{"formula": "HfVS4", "sg": "Cmmm, No. 65", "xc": "GGA-PBEsol", "remark": "another spin order may be lower", "net magnetic moment [μB per formula unit]": 0.94}